Crystal; Symmetry; Method; Result
Ir1 Ni9 Ta2; P1̄; r²SCAN; "closest Ta–Ni contact distance 2.46 Å; Ni–Ni nearest-neighbor distance 2.49 Å; closest Ni–Ir contact distance 2.53 Å"
Co1 Cr1 Rh2; I4/mmm; r²SCAN; "closest Co–Rh contact distance 2.62 Å; closest Cr–Rh contact distance 2.62 Å"
Bi1 Nb1 Ti2; P4/mmm; r²SCAN; "Ti–Ti nearest-neighbor distance 2.85 Å; closest Ti–Nb contact distance 2.87 Å; closest Ti–Bi contact distance 2.98 Å"
Ag4 Al1 Mg3; R3̄m; r²SCAN; "closest Ag–Al contact distance 2.77 Å; closest Mg–Ag contact distance 2.79 Å"
bromotrifluoromethane; P2₁/c; r²SCAN+rVV10; "closest C–F contact distance 1.33 Å; closest C–Br contact distance 1.94 Å"
CoPt3; Cmmm; r²SCAN; "closest Co–Pt contact distance 2.73 Å; Pt–Pt nearest-neighbor distance 2.73 Å"
RbAuI2Cl2; P21/c; r²SCAN+rVV10; "closest Au–Cl contact distance 2.31 Å; closest Au–I contact distance 2.64 Å; closest Rb–Cl contact distance 3.36 Å"
Cu3 Pd1 Pt2; P4/mmm; r²SCAN; "closest Pd–Cu contact distance 2.62 Å; closest Pt–Cu contact distance 2.63 Å"
Co1 Ti6 Zn1; I4/mmm; r²SCAN; "closest Ti–Co contact distance 2.68 Å; closest Ti–Zn contact distance 2.68 Å; Ti–Ti nearest-neighbor distance 2.87 Å"
Cd1 Ge1 Te4 Tl2; I4̄2m; r²SCAN+rVV10; "closest Ge–Te contact distance 2.62 Å; closest Cd–Te contact distance 2.85 Å; closest Tl–Te contact distance 3.50 Å"
Be1 Se2 Zn1; Cm; r²SCAN; "closest Be–Se contact distance 2.23 Å; closest Zn–Se contact distance 2.42 Å"
F6 Fe1 Sc1; R3̄; r²SCAN+U; "closest Fe–F contact distance 1.94 Å; closest Sc–F contact distance 2.02 Å"